K2BeO2 (P21/c) | r²SCAN | calculated band gap: 3.7 eV